| Compound | Symmetry | Theory | Electron effective mass m* [mₑ] |
|---|---|---|---|
| Ba2Ru3O10 | C2/m | r2SCAN | 4.20 |